First-principles data

formula & space group & case & method & result \\
\hline
CdFrGdSe3 & Cmcm, orthorhombic & - & r²SCAN+rVV10 & Gd 5d PDOS per atom integrated over occupied states 1.8; Gd 4f PDOS per atom integrated over occupied states 7.1; occupied Gd 4f band center relative to the valence band maximum -4.45 eV; Cd 4d PDOS per atom integrated over occupied states 10; occupied Cd 4d band center relative to the valence band maximum -7.99 eV; Se 4p PDOS per atom integrated over occupied states 4.9 \\
TmAlS3 & Ama2 & - & r²SCAN+rVV10 & electron effective mass along a 0.27 m₀; c-axis electron effective mass 1.5 m₀; electron effective mass along the b axis 3.2 m₀ \\
AuGaV2 & P4/mmm, tetragonal & - & r²SCAN & ħω_p 4.10 eV; rms band velocity at the Fermi level 5.46 ×10⁵ m/s; interconnect figure of merit ρλ 17.1 ×10⁻¹⁶ Ω m²; min. plasma freq. 3.07 eV; largest principal value of ω_p 4.52 eV; resistivity–mean free path product along the best axis 13.8 ×10⁻¹⁶ Ω m² \\
Ce2I6Li & P-1, triclinic & - & r²SCAN+rVV10 & effective electron mass along a direction 2° from [010] 32 m₀ \\
CaNi4Si4 & I4/m, tetragonal & - & r²SCAN & atomic volume 14.5 A^3/atom \\
CsTe3TiTl & C2/c, monoclinic & - & r²SCAN+rVV10 & electric field gradient V_zz at Cs -5.98 ×10²¹ V/m²; Cs quadrupolar asymmetry parameter η_Q 0.24; abs(C_Q) for Cs 0.496 MHz; highest-frequency Cs NQR line 0.106 MHz; electric field gradient V_zz at Tl -7.83 ×10²¹ V/m²; Tl quadrupolar asymmetry parameter η_Q 0.19 \\
Rh3Ru3Ta2 & Pmmm, orthorhombic & - & r²SCAN & total spin magnetic moment with spin-orbit coupling 0.22 μB per formula unit \\
Mg2HfO4 & C2/m & (010) surface, 8.2 Å film & HSE06 & valence band maximum below the vacuum level 5.31 eV \\
YZn5(10-11) surface & P6/mmm, hexagonal & terminated by half a layer of Zn, with Zn and YZn2 beneath & r²SCAN & electron work function 4.29 eV \\
monolayer GaTe stacked on monolayer BiTeI & - & - & r²SCAN+rVV10 & adhesion energy 10.98 meV/Å²; interlayer separation 3.822 angstrom; interface dipole potential step -0.034 eV \\
GeTh & I41md, tetragonal & - & r²SCAN & magnetic moment per atom 0.00 Bohr magnetons per atom \\
Al5Pd6Zr & Cmmm, orthorhombic & - & r²SCAN & partial DOS of Zr 4d states at E_F per eV and Zr atom 0.88; partial DOS of Pd 4d states at E_F per eV and Pd atom 0.19; partial DOS of Al 3p states at E_F per eV and Al atom 0.28 \\
Al2SeSCl2 & Pm & - & rev-vdW-DF2 & lowest photon energy hν with α ≥ 10 μm⁻¹ 4.250 eV; R at 589 nm 14.49 %; 589 nm refractive index 2.229; 589 nm extinction coefficient 0.000; 193 nm refractive index 1.865; 193 nm extinction coefficient 1.523 \\
BaLa4Ag5 & P4/mmm & - & r²SCAN & interband contribution to ε_2 at 0.5 eV 51; interband contribution to ε_2 at 0.75 eV 29; interband contribution to ε_2 at 1 eV 21; interband contribution to ε_2 at 1.25 eV 14; interband contribution to ε_2 at 1.5 eV 12; interband contribution to ε_2 at 2 eV 11 \\
PdPtTl & C2/m, monoclinic & - & r²SCAN & lowest zone-center optical phonon frequency (negative if imaginary) 61.73 cm^-1 \\
NTa & I41md, tetragonal & - & r²SCAN & m_e* 0.49 m₀ \\